We ran r2SCAN on In8As7Sb in I-42m and found that its unit-cell volume is 937.7 Å³ and its number of formula units Z is 2.

When CuNi3Sn2S8 in Imm2 is calculated with r2SCAN, the unit-cell volume is 509.3 Å³ and the number of formula units Z is 2.

When alpha-plumbous oxide in P4/nmm is calculated with LDA, the unit-cell volume is 75.96 Å³ and the number of formula units Z is 2.

We ran r2SCAN on V4Rh3Ir in Pmc21 and found that its unit-cell volume is 215.5 Å³ and its number of atoms in the cell is 16.

When barium disilicate (BaSi2O5) in Pmn21 is calculated with r2SCAN, the unit-cell volume (16 atoms) is 242.6 Å³ and the volume per atom is 15.16 Å³.

When D022 titanium trialuminide is calculated with SCAN, the unit-cell volume is 124.9 Å³, the number of atoms in the cell is 8 and the volume per atom is 15.61 Å³.

We ran PBE on Ga3AlP2Bi2 in Amm2 and found that its unit-cell volume (16 atoms) is 424.6 Å³.

When SnSi5C6 in P3m1 is calculated with GFN1-xTB (tight binding), the unit-cell volume (Z = 1) is 139.0 Å³.

We ran r2SCAN+rVV10 on Cu8Mg16In7WSe32 in P1 and found that its unit-cell volume (64 atoms) is 1599 Å³.

When SiS2-type beryllium dibromide is calculated with r2SCAN, the unit-cell volume is 344.4 Å³ and the number of formula units Z is 4.

When MgThBr6 in P-31m is calculated with rVV10, the unit-cell volume is 271.7 Å³, the number of atoms in the cell is 8 and the volume per atom is 33.96 Å³.

We ran PBEsol on SrSnS2 in Pmn21 and found that its unit-cell volume is 203.6 Å³ and its number of atoms in the cell is 8.

When Au3Ag4 in Immm is calculated with r2SCAN, the unit-cell volume is 243.1 Å³ and the number of formula units Z is 2.

We ran r2SCAN+rVV10 on C9H7N3OS in P-1 and found that its unit-cell volume (Z = 2) is 430.1 Å³.

When wurtzite GaN in P63mc is calculated with GFN1-xTB (tight binding), the unit-cell volume is 51.83 Å³ and the number of atoms in the cell is 4.

When CsNaSe in P-6m2 is calculated with HSE06, the unit-cell volume is 108.9 Å³ and the number of atoms in the cell is 3.

We ran PBEsol on Li2FeCoO4 in Imm2 and found that its unit-cell volume is 260.9 Å³ and its number of atoms in the cell is 32.

We ran optB88-vdW on MgTe in F-43m and found that its unit-cell volume is 277.0 Å³ and its number of atoms in the cell is 8.

When aluminium nitride (AlN) in F-43m is calculated with PBEsol, the unit-cell volume is 83.89 Å³, the number of formula units Z is 4 and the volume per atom is 10.49 Å³.

When PdAuSn in I4/mmm is calculated with PBEsol, the unit-cell volume (12 atoms) is 222.0 Å³.

We ran optB88-vdW on CdPbF6 in R-3 and found that its unit-cell volume (hexagonal axes, 24 atoms) is 364.9 Å³ and its volume per atom is 15.20 Å³.

We ran rev-vdW-DF2 on silicon sesquitelluride (Si2Te3) in P6122 and found that its unit-cell volume (Z = 6) is 972.3 Å³ and its volume per atom is 32.41 Å³.

We ran r2SCANh on cubic cadmium monosulfide in F-43m and found that its unit-cell volume (Z = 4) is 202.4 Å³.

When BaCu2O2 in I41/amd is calculated with HSE06, the unit-cell volume is 333.2 Å³, the number of formula units Z is 4 and the volume per atom is 16.66 Å³.

We ran r2SCAN+rVV10 on BaSb2B2O7 in R32 and found that its unit-cell volume (hexagonal axes) is 490.0 Å³, its number of atoms in the cell is 36 and its volume per atom is 13.61 Å³.

When Hf3ZnN in Pm-3m is calculated with r2SCAN, the unit-cell volume is 83.42 Å³ and the number of atoms in the cell is 5.

When Rb2(SeH)I in R3m is calculated with r2SCAN+rVV10, the unit-cell volume (hexagonal axes) is 545.5 Å³, the number of formula units Z is 3 and the volume per atom is 36.37 Å³.

We ran PBEsol on Ag4In3Sn3 in P2/c and found that its unit-cell volume (20 atoms) is 461.3 Å³.

When TaSi3C2Ge2 in P3m1 is calculated with PBEsol, the unit-cell volume (Z = 1) is 124.3 Å³.

We ran r2SCAN on YAg2Al in P63/mmc and found that its unit-cell volume (Z = 2) is 163.4 Å³.

We ran r2SCAN on CoRu3Si4 in Im-3m and found that its unit-cell volume is 193.0 Å³ and its number of atoms in the cell is 16.

When PrPt3B in P4mm is calculated with r2SCAN, the unit-cell volume is 82.80 Å³ and the number of atoms in the cell is 5.